DFT results

Formula & Symmetry & System & Theory & Result \\
\hline
MnPO$_4$·H$_2$O & C2/c & absolute temperature 300 K & r2SCAN+U & ρc_v 2.38 MJ/(m³ K) \\
KAlH$_4$P$_4$O$_{14}$ & P$\bar{1}$ & absolute temperature 300 K & r2SCAN+rVV10 & ρc_v 2.10 MJ/(m³ K) \\
Cs2PtTeO6 & P-3m1 & at 300 K & r2SCAN meta-GGA & ρc_v 1.67 MJ/(m³ K); cubic anharmonicity of the forces at classical thermal amplitudes as a percentage of the harmonic term 15 \\
ZnNiP$_4$O$_{12}$ & C2/c & absolute temperature 600 K & r2SCAN+U & ρc_v 3.01 MJ/(m³ K) \\